Computed values

formula; symmetry; functional; result
NbTaO4; #47; LDA; "unit cell volume 137.0 Å³; number of formula units Z 2"
MnGaGe; P4/nmm; PBE; "volume of the conventional unit cell 91.50 Å³; number of formula units Z 2"
AuRbCl3; #12; HSE06; "cell volume 656.8 Å³; number of formula units Z 4"
Pt5W; #123; MACE-MPA-0 (machine-learned potential); "unit cell volume 94.27 Å³; number of formula units Z 1"
ScGe2; #11; PBEsol; "cell volume (6 atoms) 106.7 Å³; volume per atom 17.78 Å³"
CuIrHf; #63; PBEsol; "unit-cell volume (12 atoms) 189.6 Å³; volume per atom 15.80 Å³"
Al3Cu8; #12; PBEsol; unit cell volume (22 atoms) 264.7 Å³
Fe2CaSi2; #139; PBEsol; "conventional cell volume 148.4 Å³; number of atoms in the cell 10"